DFT results

Within r²SCAN, LaMgSn6 (P4/mmm) is found to have a unscreened plasma energy of free electrons of 5.79 eV, a least unscreened plasma energy over polarisations of 5.66 eV, a lowest plasmon of 13.29 eV, a plasmonic quality −ε1/ε2 at 633 nm of 1.2, a sunlight absorbed by an opaque piece of 20 % and a daylight through a 10 nm film of 16 %.

Within r²SCAN, tetragonal ZrCoGe (P4/nmm) is found to have a unscreened plasma energy of free electrons of 2.92 eV, a least unscreened plasma energy over polarisations of 1.94 eV, a lowest plasmon of 17.27 eV, a sunlight absorbed by an opaque piece of 49 %, a daylight through a 10 nm film of 29 % and a width of hyperbolic range of 0.00 eV.

monoclinic ordered IrSn0.75Ge0.25 (Pm) was studied in r²SCAN, where its unscreened plasma energy of free electrons equals 5.51 eV, its least unscreened plasma energy over polarisations equals 4.08 eV, its lowest plasmon equals 18.11 eV, its plasmonic quality −ε1/ε2 at 633 nm equals 0.16, its sunlight absorbed by an opaque piece equals 42 % and its daylight through a 10 nm film equals 28 %.

orthorhombic LaNiCu2Zn (Imm2) was studied in r²SCAN, where its unscreened plasma energy of free electrons equals 5.00 eV, its least unscreened plasma energy over polarisations equals 3.96 eV, its lowest plasmon equals 11.78 eV, its plasmonic quality −ε1/ε2 at 633 nm equals 0.38, its sunlight absorbed by an opaque piece equals 33 % and its daylight through a 10 nm film equals 25 %.

LaTaN2 (Pnma) was studied in r²SCAN, where its unscreened plasma energy of free electrons equals 3.09 eV, its least unscreened plasma energy over polarisations equals 2.54 eV, its lowest plasmon equals 2.85 eV, its width of clear window above plasmon equals 0.00 eV, its sunlight absorbed by an opaque piece equals 51 % and its daylight through a 10 nm film equals 42 %.

Within r²SCAN, Mg3Zn3Al8 (Immm) is found to have a unscreened plasma energy of free electrons of 6.48 eV, a least unscreened plasma energy over polarisations of 5.81 eV, a lowest plasmon of 14.01 eV, a plasmonic quality −ε1/ε2 at 633 nm of 0.79, a sunlight absorbed by an opaque piece of 20 % and a daylight through a 10 nm film of 8 %.

tetragonal ThPd2Ge2 (I4/mmm) was studied in r²SCAN, where its unscreened plasma energy of free electrons equals 5.02 eV, its least unscreened plasma energy over polarisations equals 4.35 eV, its lowest plasmon equals 15.17 eV, its sunlight absorbed by an opaque piece equals 47 %, its daylight through a 10 nm film equals 29 % and its width of hyperbolic range equals 0.00 eV.

monoclinic Ca2La3Ni2 (C2/m) was studied in r²SCAN, where its unscreened plasma energy of free electrons equals 2.22 eV, its least unscreened plasma energy over polarisations equals 1.74 eV, its lowest plasmon equals 10.44 eV, its plasmonic quality −ε1/ε2 at 633 nm equals 0.37, its sunlight absorbed by an opaque piece equals 39 % and its daylight through a 10 nm film equals 30 %.

Within r²SCAN, SrAuGe (P-6m2) is found to have a unscreened plasma energy of free electrons of 4.72 eV, a least unscreened plasma energy over polarisations of 3.71 eV, a lowest plasmon of 3.16 eV, a width of clear window above plasmon of 0.00 eV, a plasmonic quality −ε1/ε2 at 633 nm of 0.55 and a sunlight absorbed by an opaque piece of 48 %.

orthorhombic Y2PSe (Pmmn) was studied in r²SCAN, where its unscreened plasma energy of free electrons equals 4.32 eV, its least unscreened plasma energy over polarisations equals 2.97 eV, its lowest plasmon equals 1.76 eV, its interband onset equals 2.30 eV, its width of clear window above plasmon equals 0.54 eV and its sunlight absorbed by an opaque piece equals 54 %.

Within r²SCAN, CeAsSe (Pnma) is found to have a unscreened plasma energy of free electrons of 0.93 eV, a least unscreened plasma energy over polarisations of 0.12 eV, a lowest plasmon of 16.47 eV, a sunlight absorbed by an opaque piece of 63 %, a daylight through a 10 nm film of 31 % and a width of hyperbolic range of 0.00 eV.

orthorhombic Ti3GaC (Pmmm) was studied in r²SCAN, where its unscreened plasma energy of free electrons equals 2.94 eV, its least unscreened plasma energy over polarisations equals 2.26 eV, its lowest plasmon equals 13.92 eV, its sunlight absorbed by an opaque piece equals 48 %, its daylight through a 10 nm film equals 23 % and its width of hyperbolic range equals 0.00 eV.

Within r²SCAN, tetragonal Li2AuSn2 (I41/amd) is found to have a unscreened plasma energy of free electrons of 4.72 eV, a least unscreened plasma energy over polarisations of 4.14 eV, a lowest plasmon of 12.26 eV, a sunlight absorbed by an opaque piece of 45 %, a daylight through a 10 nm film of 45 % and a width of hyperbolic range of 0.00 eV.

cubic PuB6 (Pm-3m) was studied in r²SCAN, where its unscreened plasma energy of free electrons equals 1.38 eV, its lowest plasmon equals 18.42 eV, its sunlight absorbed by an opaque piece equals 59 %, its daylight through a 10 nm film equals 48 % and its mean interband ε2 from 800 to 2500 nm equals 19.

monoclinic Ta2PtTe6 (C2/m) was studied in r2SCAN+rVV10, where its unscreened plasma energy of free electrons equals 2.36 eV, its least unscreened plasma energy over polarisations equals 1.22 eV, its lowest plasmon equals 18.33 eV, its sunlight absorbed by an opaque piece equals 58 %, its daylight through a 10 nm film equals 42 % and its width of hyperbolic range equals 0.00 eV.

monoclinic Ca3Ga4Ge4 (C2/m) was studied in r²SCAN, where its unscreened plasma energy of free electrons equals 3.40 eV, its least unscreened plasma energy over polarisations equals 2.31 eV, its lowest plasmon equals 13.83 eV, its sunlight absorbed by an opaque piece equals 48 %, its daylight through a 10 nm film equals 22 % and its width of hyperbolic range equals 0.00 eV.

Within r²SCAN, HfZr5C4 (C2/m) is found to have a unscreened plasma energy of free electrons of 2.45 eV, a least unscreened plasma energy over polarisations of 1.74 eV, a lowest plasmon of 19.28 eV, a plasmonic quality −ε1/ε2 at 633 nm of 0.04, a sunlight absorbed by an opaque piece of 50 % and a daylight through a 10 nm film of 38 %.

Within r²SCAN, cubic Zr4CN3 (Pm-3m) is found to have a unscreened plasma energy of free electrons of 7.06 eV, a lowest plasmon of 2.61 eV, a width of clear window above plasmon of 0.00 eV, a plasmonic quality −ε1/ε2 at 633 nm of 3.6, a sunlight absorbed by an opaque piece of 25 % and a daylight through a 10 nm film of 76 %.

Within r²SCAN, La2RuPt3Ga4 (P-4m2) is found to have a unscreened plasma energy of free electrons of 3.84 eV, a least unscreened plasma energy over polarisations of 2.78 eV, a lowest plasmon of 13.45 eV, a plasmonic quality −ε1/ε2 at 633 nm of 0.16, a sunlight absorbed by an opaque piece of 41 % and a daylight through a 10 nm film of 25 %.

Within r²SCAN, Ca2Ir3ZnSi4 (P-4m2) is found to have a unscreened plasma energy of free electrons of 4.52 eV, a least unscreened plasma energy over polarisations of 3.23 eV, a lowest plasmon of 18.09 eV, a plasmonic quality −ε1/ε2 at 633 nm of 1.0, a sunlight absorbed by an opaque piece of 34 % and a daylight through a 10 nm film of 41 %.

hexagonal ordered Hf0.5Zr0.5As0.5P0.5 (P63mc) was studied in r²SCAN, where its unscreened plasma energy of free electrons equals 3.07 eV, its least unscreened plasma energy over polarisations equals 2.41 eV, its lowest plasmon equals 19.15 eV, its sunlight absorbed by an opaque piece equals 46 %, its daylight through a 10 nm film equals 26 % and its width of hyperbolic range equals 0.00 eV.

Within r²SCAN, BaPtAl2 (R-3m) is found to have a unscreened plasma energy of free electrons of 4.54 eV, a least unscreened plasma energy over polarisations of 2.42 eV, a lowest plasmon of 11.51 eV, a plasmonic quality −ε1/ε2 at 633 nm of 0.48 and a sunlight absorbed by an opaque piece of 47 %.

Within r²SCAN, orthorhombic Sc6NiPd5 (Immm) is found to have a unscreened plasma energy of free electrons of 6.15 eV, a least unscreened plasma energy over polarisations of 5.94 eV, a lowest plasmon of 10.97 eV, a plasmonic quality −ε1/ε2 at 633 nm of 0.54, a sunlight absorbed by an opaque piece of 38 % and a daylight through a 10 nm film of 52 %.

Within r²SCAN, orthorhombic Mg3Ir4Ge4 (Immm) is found to have a unscreened plasma energy of free electrons of 3.85 eV, a least unscreened plasma energy over polarisations of 3.47 eV, a lowest plasmon of 19.44 eV, a sunlight absorbed by an opaque piece of 47 %, a daylight through a 10 nm film of 29 % and a width of hyperbolic range of 0.00 eV.